r²SCAN predicts that ScAu4In (C2/m) (remark: metallic, and in good metals electrons carry most of the heat) has a bulk-to-shear modulus ratio of 3.61, a P-wave velocity VP of 3.36 km/s, a transverse acoustic velocity of 1.51 km/s, an average elastic wave velocity vm of 1.71 km/s, a ΘD of 191 K and a minimum lattice thermal conductivity κ_min of 0.50 W/m·K. r2SCAN+rVV10 predicts that phenanthrene (C₁₄H₁₀) has a bulk-to-shear modulus ratio of 2.76, a P-wave velocity VP of 3.49 km/s, a transverse acoustic velocity of 1.73 km/s, an average elastic wave velocity vm of 1.94 km/s, a ΘD of 274 K and a minimum lattice thermal conductivity κ_min of 0.87 W/m·K. r²SCAN predicts that LuNiBC (P4/nmm) (remark: metallic, and in good metals electrons carry most of the heat) has a bulk-to-shear modulus ratio of 1.69, a P-wave velocity VP of 5.83 km/s, a transverse acoustic velocity of 3.35 km/s, an average elastic wave velocity vm of 3.73 km/s, a ΘD of 493 K and a minimum lattice thermal conductivity κ_min of 1.4 W/m·K. r2SCAN+rVV10 predicts that C₁₃H₉CdN₅S₅ (P1̄) has a bulk-to-shear modulus ratio of 2.82, a P-wave velocity VP of 2.96 km/s, a transverse acoustic velocity of 1.45 km/s, an average elastic wave velocity vm of 1.63 km/s, a ΘD of 204 K and a minimum lattice thermal conductivity κ_min of 0.57 W/m·K. r²SCAN gives Cr1 Ni1 Pt3 (Cmcm) (remark: metallic, and in good metals electrons carry most of the heat) a bulk-to-shear modulus ratio of 2.18, a P-wave velocity VP of 4.68 km/s, a transverse acoustic velocity of 2.50 km/s, an average elastic wave velocity vm of 2.79 km/s, a ΘD of 344 K and a minimum lattice thermal conductivity κ_min of 0.93 W/m·K. r²SCAN predicts that Al12 La4 Pd1 (Im3̄m) (remark: metallic, and in good metals electrons carry most of the heat) has a bulk-to-shear modulus ratio of 1.28, a P-wave velocity VP of 5.79 km/s, a transverse acoustic velocity of 3.58 km/s, an average elastic wave velocity vm of 3.95 km/s, a ΘD of 427 K and a minimum lattice thermal conductivity κ_min of 0.95 W/m·K. r²SCAN gives BaMn2Al9 (P6/mmm) (remark: metallic, and in good metals electrons carry most of the heat) a bulk-to-shear modulus ratio of 1.32, a P-wave velocity VP of 6.32 km/s, a transverse acoustic velocity of 3.88 km/s, an average elastic wave velocity vm of 4.28 km/s, a ΘD of 480 K and a minimum lattice thermal conductivity κ_min of 1.1 W/m·K. r²SCAN gives Cu1 Fe3 Sb12 (R3̄) (remark: metallic, and in good metals electrons carry most of the heat) a bulk-to-shear modulus ratio of 1.45, a P-wave velocity VP of 4.58 km/s, a transverse acoustic velocity of 2.74 km/s, an average elastic wave velocity vm of 3.03 km/s, a ΘD of 313 K and a minimum lattice thermal conductivity κ_min of 0.67 W/m·K. r²SCAN gives Ge2 N1 Sr6 (P2₁/c) (remark: metallic, and in good metals electrons carry most of the heat) a bulk-to-shear modulus ratio of 1.40, a P-wave velocity VP of 3.60 km/s, a transverse acoustic velocity of 2.18 km/s, an average elastic wave velocity vm of 2.41 km/s, a ΘD of 225 K and a minimum lattice thermal conductivity κ_min of 0.44 W/m·K. r2SCAN+U gives Mg2FeTeO6 (P1) a bulk-to-shear modulus ratio of 2.23, a P-wave velocity VP of 7.00 km/s, a transverse acoustic velocity of 3.71 km/s, an average elastic wave velocity vm of 4.14 km/s, a ΘD of 557 K and a minimum lattice thermal conductivity κ_min of 1.6 W/m·K. r²SCAN gives Ge3 V5 (P6₃/mcm) (remark: metallic, and in good metals electrons carry most of the heat) a bulk-to-shear modulus ratio of 1.39, a P-wave velocity VP of 5.96 km/s, a transverse acoustic velocity of 3.61 km/s, an average elastic wave velocity vm of 3.99 km/s, a ΘD of 489 K and a minimum lattice thermal conductivity κ_min of 1.2 W/m·K. r²SCAN gives Ca2 Ga3 Ni1 (P6₃/mmc) (remark: metallic, and in good metals electrons carry most of the heat) a bulk-to-shear modulus ratio of 1.47, a P-wave velocity VP of 4.98 km/s, a transverse acoustic velocity of 2.97 km/s, an average elastic wave velocity vm of 3.29 km/s, a ΘD of 370 K and a minimum lattice thermal conductivity κ_min of 0.87 W/m·K. r²SCAN predicts that Au2 Mn1 Pd6 (C2/m) (remark: metallic, and in good metals electrons carry most of the heat) has a bulk-to-shear modulus ratio of 3.15, a P-wave velocity VP of 4.30 km/s, a transverse acoustic velocity of 2.03 km/s, an average elastic wave velocity vm of 2.28 km/s, a ΘD of 273 K and a minimum lattice thermal conductivity κ_min of 0.75 W/m·K. r²SCAN predicts that O3 Sr2 Zn1 (Pnma) has a bulk-to-shear modulus ratio of 1.81, a P-wave velocity VP of 5.53 km/s, a transverse acoustic velocity of 3.12 km/s, an average elastic wave velocity vm of 3.47 km/s, a ΘD of 422 K and a minimum lattice thermal conductivity κ_min of 1.1 W/m·K. r²SCAN predicts that Fe1 Ti8 Zn3 (P4/mmm) (remark: metallic, and in good metals electrons carry most of the heat) has a bulk-to-shear modulus ratio of 2.08, a P-wave velocity VP of 6.16 km/s, a transverse acoustic velocity of 3.34 km/s, an average elastic wave velocity vm of 3.72 km/s, a ΘD of 444 K and a minimum lattice thermal conductivity κ_min of 1.1 W/m·K. Experimentally, LiNbO3 (R3c) has a longitudinal speed of sound of 6570 m/s, or 6.57 km/s, a transverse speed of sound of 3.57 km/s and a Debye temperature of 571 K (from elastic constants, niobium-rich crystal). r²SCAN predicts that ferroelectric LiNbO₃ has a bulk-to-shear modulus ratio of 1.74, a P-wave velocity VP of 6.66 km/s, a transverse acoustic velocity of 3.80 km/s, an average elastic wave velocity vm of 4.23 km/s, a ΘD of 573 K and a minimum lattice thermal conductivity κ_min of 1.6 W/m·K. r²SCAN gives As1 Cu1 O4 Tl2 (P2₁) a bulk-to-shear modulus ratio of 2.21, a P-wave velocity VP of 2.18 km/s, a transverse acoustic velocity of 1.16 km/s, an average elastic wave velocity vm of 1.30 km/s, a ΘD of 148 K and a minimum lattice thermal conductivity κ_min of 0.37 W/m·K. r²SCAN predicts that La1 Sn1 Sr1 (P6₃/mmc) (remark: metallic, and in good metals electrons carry most of the heat) has a bulk-to-shear modulus ratio of 2.06, a P-wave velocity VP of 3.39 km/s, a transverse acoustic velocity of 1.84 km/s, an average elastic wave velocity vm of 2.05 km/s, a ΘD of 189 K and a minimum lattice thermal conductivity κ_min of 0.38 W/m·K. r2SCAN+U gives Ca5 Mn5 O24 Sr3 Ti3 (P1) a bulk-to-shear modulus ratio of 1.74, a P-wave velocity VP of 8.31 km/s, a transverse acoustic velocity of 4.74 km/s, an average elastic wave velocity vm of 5.27 km/s, a ΘD of 707 K and a minimum lattice thermal conductivity κ_min of 2.0 W/m·K. r²SCAN predicts that Na5Nd4Si4O16F (I-4) has a bulk-to-shear modulus ratio of 2.38, a P-wave velocity VP of 5.86 km/s, a transverse acoustic velocity of 3.04 km/s, an average elastic wave velocity vm of 3.41 km/s, a ΘD of 431 K and a minimum lattice thermal conductivity κ_min of 1.2 W/m·K. r²SCAN predicts that Sr2Ir2In3 (C2/m) (remark: metallic, and in good metals electrons carry most of the heat) has a bulk-to-shear modulus ratio of 2.13, a P-wave velocity VP of 3.61 km/s, a transverse acoustic velocity of 1.94 km/s, an average elastic wave velocity vm of 2.17 km/s, a ΘD of 223 K and a minimum lattice thermal conductivity κ_min of 0.50 W/m·K. r²SCAN predicts that Pd7 Sb2 Zr1 (I4/mmm) (remark: metallic, and in good metals electrons carry most of the heat) has a bulk-to-shear modulus ratio of 3.16, a P-wave velocity VP of 4.56 km/s, a transverse acoustic velocity of 2.15 km/s, an average elastic wave velocity vm of 2.42 km/s, a ΘD of 275 K and a minimum lattice thermal conductivity κ_min of 0.72 W/m·K. r2SCAN+rVV10 gives Ce2BiN (P4/nmm) (remark: metallic, and in good metals electrons carry most of the heat) a bulk-to-shear modulus ratio of 1.95, a P-wave velocity VP of 3.55 km/s, a transverse acoustic velocity of 1.96 km/s, an average elastic wave velocity vm of 2.18 km/s, a ΘD of 220 K and a minimum lattice thermal conductivity κ_min of 0.48 W/m·K. r2SCAN+U gives B2 Hf1 Ni5 O10 (Pnma) a bulk-to-shear modulus ratio of 2.22, a P-wave velocity VP of 6.82 km/s, a transverse acoustic velocity of 3.62 km/s, an average elastic wave velocity vm of 4.04 km/s, a ΘD of 563 K and a minimum lattice thermal conductivity κ_min of 1.7 W/m·K. r²SCAN gives Ca3 Sn2 Sr1 (Pmc2₁) a bulk-to-shear modulus ratio of 1.61, a P-wave velocity VP of 4.05 km/s, a transverse acoustic velocity of 2.36 km/s, an average elastic wave velocity vm of 2.62 km/s, a ΘD of 241 K and a minimum lattice thermal conductivity κ_min of 0.47 W/m·K. r²SCAN predicts that Al1 Ru3 Zr2 (P4/mmm) (remark: metallic, and in good metals electrons carry most of the heat) has a bulk-to-shear modulus ratio of 2.17, a P-wave velocity VP of 6.04 km/s, a transverse acoustic velocity of 3.23 km/s, an average elastic wave velocity vm of 3.61 km/s, a ΘD of 426 K and a minimum lattice thermal conductivity κ_min of 1.1 W/m·K. r²SCAN gives Ga1 Ge5 Hf1 Mn6 (P6mm) (remark: metallic, and in good metals electrons carry most of the heat) a bulk-to-shear modulus ratio of 1.48, a P-wave velocity VP of 5.67 km/s, a transverse acoustic velocity of 3.38 km/s, an average elastic wave velocity vm of 3.74 km/s, a ΘD of 461 K and a minimum lattice thermal conductivity κ_min of 1.2 W/m·K. r²SCAN gives Fe7Ga3 (C2/m) (remark: metallic, and in good metals electrons carry most of the heat) a bulk-to-shear modulus ratio of 3.08, a P-wave velocity VP of 5.20 km/s, a transverse acoustic velocity of 2.48 km/s, an average elastic wave velocity vm of 2.78 km/s, a ΘD of 359 K and a minimum lattice thermal conductivity κ_min of 1.1 W/m·K. r²SCAN gives BaIrO4 (P-1) a bulk-to-shear modulus ratio of 2.85, a P-wave velocity VP of 3.84 km/s, a transverse acoustic velocity of 1.88 km/s, an average elastic wave velocity vm of 2.11 km/s, a ΘD of 247 K and a minimum lattice thermal conductivity κ_min of 0.65 W/m·K. r2SCAN+rVV10 predicts that Te3 Zr2 (R3̄c) (remark: metallic, and in good metals electrons carry most of the heat) has a bulk-to-shear modulus ratio of 1.90, a P-wave velocity VP of 4.01 km/s, a transverse acoustic velocity of 2.23 km/s, an average elastic wave velocity vm of 2.49 km/s, a ΘD of 240 K and a minimum lattice thermal conductivity κ_min of 0.50 W/m·K. r²SCAN gives Bi1 Cu1 Pd1 Se3 (P2₁2₁2₁) a bulk-to-shear modulus ratio of 2.61, a P-wave velocity VP of 3.10 km/s, a transverse acoustic velocity of 1.56 km/s, an average elastic wave velocity vm of 1.75 km/s, a ΘD of 183 K and a minimum lattice thermal conductivity κ_min of 0.43 W/m·K. r²SCAN predicts that O12 P3 Rb1 Ti2 (R3̄c) has a bulk-to-shear modulus ratio of 2.05, a P-wave velocity VP of 8.02 km/s, a transverse acoustic velocity of 4.37 km/s, an average elastic wave velocity vm of 4.87 km/s, a ΘD of 614 K and a minimum lattice thermal conductivity κ_min of 1.7 W/m·K.